Compound, Symmetry, Functional, Result
ZrTe₂, No. 186, r2SCAN+D3(BJ), cell volume 188.9 Å³; number of atoms in the cell 6
Fe3Co2Mn, P4/mmm, PBE, cell volume 69.02 Å³; number of formula units Z 1
Ta₃W₅, No. 47, MACE-MPA-0 (machine-learned potential), cell volume 134.0 Å³; number of formula units Z 1
Pd20Te7, R-3, r²SCAN, "cell volume (hexagonal axes, Z = 3) 1394 Å³; volume per atom 17.21 Å³"
NaLi₂AgI₄, No. 39, PBEsol, cell volume (32 atoms) 1114 Å³
Li2NbF6, P-31m, r2SCAN+D3(BJ), cell volume (Z = 1) 94.74 Å³
Li₂PbGeS₄, No. 121, AM05, cell volume (16 atoms) 329.3 Å³
Sr2Pd4In3, Cmce, r²SCAN, cell volume 787.7 Å³; number of atoms in the cell 36
Ba₂AuSb₂, No. 12, r2SCAN+rVV10, cell volume (20 atoms) 683.4 Å³
NbVInC, P63mc, PBEsol, cell volume 114.0 Å³; number of atoms in the cell 8
Sc₂NbSb₃, No. 166, PBE, "cell volume (hexagonal axes, 18 atoms) 443.0 Å³"
CdZn₄Se₅, No. 119, r2SCAN+rVV10, cell volume (20 atoms) 470.6 Å³